Simulation summary

SevenNet-0 (machine-learned potential) predicts that tetragonal ScAuF4 (scandium gold fluoride) in P4/mmm has a unit cell volume (Z = 1) of 82.35 Å³.

r2SCAN+rVV10 predicts that rhombohedral Ba-Ca-Pt-Cu compound BaCa3Pt6Cu2 in R3m has a cell volume V (hexagonal axes) of 665.1 Å³, a number of formula units Z of 3 and a volume per atom of 18.48 Å³.